First-principles data

- Tl4Ca3F10 (space group I4/mmm): HSE06 calculated direct band gap 5.27 eV, calculated E_g^SOC 5.05 eV, calculated lowest direct energy gap with spin–orbit effects 5.06 eV
- CaAlSiN3 (space group Cc): PBEsol calculated direct band gap 3.34 eV; vs experiment: CaAlSiN3 (Cmc21): optical gap = 5.3 eV (powder, absorption edge, approximate, diffuse reflection)
- Tl2U3MoO12 (space group C2/m): HSE06 calculated direct band gap 1.33 eV
- MgGa2TeS6 (space group C2/c): r²SCAN calculated direct band gap 1.83 eV, calculated E_g^SOC 1.68 eV
- ZnSn2O3 (space group Cmc21): HSE06 calculated direct band gap 3.11 eV, calculated E_g^SOC 2.81 eV, density 5.42 g/cm^3, E_hull (compound itself excluded from the hull) 68 meV/atom
- NaPdBr5 (space group C2/c): HSE06 calculated direct band gap 0.54 eV, calculated E_g^SOC 0.39 eV, calculated lowest direct energy gap with spin–orbit effects 0.48 eV
- W(PO4)F (space group C2/c): HSE06 calculated direct band gap 2.09 eV
- alpha-strontium uranate: r²SCAN calculated direct band gap 2.62 eV, calculated E_g^SOC 2.14 eV